DFT results

ZnHgSeTe (space group No. 160) by GGA-PBE → conventional cell volume (hexagonal axes) 360.7 Å³, number of atoms in the cell 12, volume per atom 30.06 Å³
LaCeIr2Ga6 (space group Amm2) by GGA-PBEsol → conventional cell volume 380.2 Å³, number of atoms in the cell 20, volume per atom 19.01 Å³
Cu3W13 (space group Amm2) by EAM (force field) → conventional cell volume 495.3 Å³, number of formula units Z 2
Na3FeO2 (space group No. 12) by r²SCAN → conventional cell volume 227.3 Å³, number of formula units Z 2